We ran r2SCAN meta-GGA on BaHfP2 (P4/nmm) and found that its total magnetic moment per atom is 0.00 μB per atom.
When Sr3MgZn3 (Cmcm) is calculated with r2SCAN meta-GGA, the total magnetic moment per atom is 0.05 μB per atom.
When Fe8CoNi3 (C2/m) is calculated with HSE12s, the total magnetic moment per atom is 2.59 μB per atom.
We ran r2SCAN meta-GGA on Cu(PF6)F (Imma) and found that its total magnetic moment per atom is 0.00 μB per atom.
When CuNiSe4 (P21/c) is calculated with r2SCAN meta-GGA, the total magnetic moment per atom is 0.00 μB per atom.
When MgNi2O4 (Pmmn) is calculated with r2SCAN+U, the total magnetic moment per atom is 0.00 μB per atom.
We ran r2SCAN meta-GGA on Fe4Ti2O9 (Cc) and found that its total magnetic moment per atom is 0.00 μB per atom.
When Fe9Al8In4 (P1) (+1.5% biaxial strain in the (100) plane) is calculated with HSE06 hybrid DFT, the total magnetic moment per atom is 0.98 μB per atom.
We ran r2SCAN+U on YbCoGaO4 (R3m) and found that its total magnetic moment per atom is 0.00 μB per atom.
When Fe4Pd5 (P63/mcm) is calculated with r2SCAN meta-GGA, the total magnetic moment per atom is 1.60 μB per atom.
When YIn3O6 (P6/mmm) is calculated with r2SCAN meta-GGA, the total magnetic moment per atom is 0.00 μB per atom.
When Pd3Cu21Ag2Au10 (C2/m) is calculated with DFT (PBEsol), the total magnetic moment per atom is 0.00 μB per atom.
When Y2Sb (P4/nmm) is calculated with r2SCAN+rVV10, the total magnetic moment per atom is 0.09 μB per atom.
When CuAlS2 (R-3m) is calculated with HSE06 hybrid DFT, the total magnetic moment per atom is 0.00 μB per atom.
When CaMnO3 (calcium manganite) (Pm-3m) is calculated with r2SCAN meta-GGA (remark: not the ground state), the total magnetic moment per atom is 0.60 μB per atom.
When Ba3Mo2O2(PO4)4 (P-1) is calculated with r2SCAN+U, the total magnetic moment per atom is 0.07 μB per atom.
We ran HSE06 hybrid DFT on AgCd2AlS4 (Pmn21) and found that its total magnetic moment per atom is 0.00 μB per atom.
We ran DFT (PBEsol) on VFeF6 (R-3) (+2% biaxial strain in the (0001) plane) and found that its total magnetic moment per atom is 0.38 μB per atom.
We ran HSEsol on GaGeBr (Cmcm) and found that its total magnetic moment per atom is 0.00 μB per atom.
We ran r2SCAN meta-GGA on Fe2Ge (P-3m1) and found that its total magnetic moment per atom is 1.54 μB per atom.
We ran r2SCAN+U+rVV10 on CoSnWO6 (P-1) and found that its total magnetic moment per atom is 0.00 μB per atom.
We ran r2SCAN meta-GGA on NaCuS (P63/mmc) and found that its total magnetic moment per atom is 0.00 μB per atom.
When LuGa3 (Pm-3m) is calculated with DFT (PBEsol), the total magnetic moment per atom is 0.00 μB per atom.
When CdCrF6 (R-3) (lattice fixed to that of CdMoF6) is calculated with DFT-LDA, the total magnetic moment per atom is 0.25 μB per atom.